Simulation summary

orthorhombic Sb2SSeI2 (space group Pmn21) by PBE+D3(BJ) -> unit cell volume 357.5 Å³, number of atoms in the cell 12
SrCaNiGa (space group R3m) by SevenNet-l3i5 (machine-learned potential) -> unit cell volume (hexagonal axes, Z = 3) 360.8 Å³, volume per atom 30.06 Å³
antifluorite dilithium selenide (space group Fm-3m) by PET-OMat-S+D3(BJ) (machine-learned potential) -> unit cell volume 200.0 Å³, number of atoms in the cell 12, volume per atom 16.67 Å³
calcium dicarbide-I by PET-MAD-S 1.6 (machine-learned potential) -> unit cell volume 97.33 Å³, number of atoms in the cell 6